According to GGA-PBEsol, Zr2InGa (space group P4/mmm) has a lowest optical phonon frequency at Γ (imaginary shown as negative) of 98.24 cm⁻¹. At the vdW-DF2 level, SnGeSi6 (space group Pmm2) shows a lowest optical phonon frequency at Γ (imaginary shown as negative) of 73.51 cm⁻¹.